Computed values

Calculations on a sheet of Po2Bi2S (two layers, parallel, Po over Po) with PBEsol+D3 yield a bilayer binding energy of 0.320 J/m^2.